crystal & symmetry & case & expt. & functional & electron effective mass [m₀] \\
\hline
cassiterite (tin(IV) oxide) & - & (001)-plane biaxial strain: +1.5%, cell clamped out of plane & unstrained SnO2 (P42/mnm): electron mass = 0.3 m_e (density-of-states) & TPSS & 0.17 \\
In₂Al₅PAs₆ & No. 8 & [100]–[010] shear strain: +3.6% & - & r²SCAN & 0.35 \\